DFT results

Bi₅In₂O₁₂ (space group C2/m, no. 12) by r²SCAN -> ρ × λ (worst axis) 596 ×10⁻¹⁶ Ω m², transport spin polarization Pt -91 %
MgMnCo (space group P4mm, no. 99) by r²SCAN -> ρ × λ (worst axis) 669 ×10⁻¹⁶ Ω m²
CaMgAg₄In₂ (space group R-3m, no. 166) by r²SCAN -> ρ × λ (worst axis) 14.9 ×10⁻¹⁶ Ω m²
BaMg₄In₂ (space group P4₂/mnm, no. 136) by r²SCAN -> ρ × λ (worst axis) 22.0 ×10⁻¹⁶ Ω m²
LaAg4In8 (space group I4/mmm) by r²SCAN -> ρ × λ (worst axis) 19.1 ×10⁻¹⁶ Ω m²
Y₄AlSn₃ (space group Pmm2, no. 25) by r²SCAN -> ρ × λ (worst axis) 63.5 ×10⁻¹⁶ Ω m²
La₆InSb₂Te₃ (space group C2/m, no. 12) by r2SCAN+rVV10 -> ρ × λ (worst axis) 51.9 ×10⁻¹⁶ Ω m²
NbIn (space group P2₁/m, no. 11) by r²SCAN -> ρ × λ (worst axis) 40.4 ×10⁻¹⁶ Ω m²
CaY2Al2 (space group P4/mbm) by r²SCAN -> ρ × λ (worst axis) 44.4 ×10⁻¹⁶ Ω m², transport spin polarization Pt -10 %
Ag₂CuAlS₄ (space group I-4, no. 82) by r²SCAN -> ρ × λ (worst axis) 25.0 ×10⁻¹⁶ Ω m², transport spin polarization Pt -4 %
Hf₆ON (space group R-3, no. 148) by r²SCAN -> ρ × λ (worst axis) 32.8 ×10⁻¹⁶ Ω m²
CaPt₆Ga₄ (space group P-6m2, no. 187) by r²SCAN -> ρ × λ (worst axis) 26.5 ×10⁻¹⁶ Ω m²